* Ni0.917Cu0.083Nb2O6 (Pbcn), random alloy: r²SCAN+U volume 11.2 Å³/atom
* WSiO<sub>5</sub> (#15), electron carriers: r²SCAN+SOC Seebeck coefficient at 300 K (doping 1e+18 per cm³) -642 μV/K, Seebeck coefficient at 300 K (doping 1e+19 per cm³) -444 μV/K, Seebeck coefficient at 300 K (doping 1e+20 per cm³) -252 μV/K, Seebeck coefficient at 300 K (doping 1e+21 per cm³) -90 μV/K
* Cr5B2P (I4/mcm): r²SCAN mean Bader basin volume (Cr) 9.5 Å³, mean Bader basin volume (B) 8.9 Å³, mean Bader basin volume (P) 15.1 Å³
* AlZn<sub>2</sub>PdPt<sub>2</sub>Ti<sub>3</sub> (#38), neutral platinum vacancy, 27 atoms/cell: r²SCAN density of states within about 0.4 eV of the Fermi level 0.716 states/eV per atom